Simulation summary

crystal	symmetry	case	method	excess of the least direct gap over the band gap by G0W0 from r2SCAN [eV]
KNbSe<sub>2</sub>	P6<sub>3</sub>/mmc	start: r²SCAN	G₀W₀@r2SCAN	0.30